First-principles data

When Cs2PtKr (space group Fm-3m) is calculated with r²SCAN+rVV10, the density ρ is 6.20 g/cc and the energy of cohesion is 1.98 eV atom⁻¹.